Simulation summary

columbite TiO2 / GFN1-xTB (tight binding) / volume of the unit cell: 109.9 Å³ / number of formula units Z: 4 / volume per atom: 9.160 Å³
In3P2As (Pmn21) / PET-OMAD-S (machine-learned potential) / conventional cell volume: 315.7 Å³ / number of formula units Z: 2
YCr4Al8 (I4/mmm) / r²SCAN / conventional cell volume (Z = 2): 421.7 Å³
In4AlGaP6 (P1) / PBEsol / volume of the unit cell (24 atoms): 565.4 Å³
FeIn2TeSe3 (P1) / r2SCAN+rVV10 / unit-cell volume (Z = 1): 200.3 Å³
AuPbSb (F-43m) / PET-OMat-S (machine-learned potential) / cell volume V (Z = 4): 336.5 Å³
Au4Cu4Sn (I4/m) / PBEsol / unit-cell volume: 276.9 Å³ / number of formula units Z: 2
CsPbCl5 (Immm) / r2SCAN+rVV10 / cell volume (14 atoms): 434.8 Å³